{"compound": "Cu₂SrO₂", "space_group": "I4₁/amd", "method": "r2SCAN+rVV10", "magnetic moment [μB per formula unit]": 0.00}
{"compound": "half-Heusler BiNiY", "space_group": "F4̄3m", "method": "r2SCAN", "magnetic moment [μB per formula unit]": 0.00}
{"compound": "Pt₂IrMo", "space_group": "I4/mmm", "method": "r2SCAN", "remark": "the magnetic order is undecided", "magnetic moment [μB per formula unit]": 0.4}
{"compound": "wurtzite LiF", "method": "r2SCAN", "magnetic moment [μB per formula unit]": 0.00}
{"compound": "CuNi", "space_group": "Pm3̄m", "method": "LDA", "magnetic moment [μB per formula unit]": 0.19}
{"compound": "CaBe2Ge2-type Co₂ThP₂", "method": "r2SCAN", "remark": "the magnetic order is undecided", "magnetic moment [μB per formula unit]": 0.00}
{"compound": "CrMn₂O₆", "space_group": "P1", "method": "r2SCAN+U", "magnetic moment [μB per formula unit]": 5.00}
{"compound": "InCoFeMn", "space_group": "F4̄3m", "method": "r2SCAN", "remark": "another spin order may be lower", "magnetic moment [μB per formula unit]": 6.93}